Computed values

α-Bi(SeO3)Cl, holes by HSE06+SOC (remark: The holes are so heavy that they may hop rather than move in bands, which the calculation assumes) -> Seebeck coefficient at 300 K (doping 1e+18 per cm³) 700 μV/K, Seebeck coefficient at 300 K (doping 1e+19 per cm³) 502 μV/K, Seebeck coefficient at 300 K (doping 1e+20 per cm³) 307 μV/K, Seebeck coefficient at 300 K (doping 1e+21 per cm³) 136 μV/K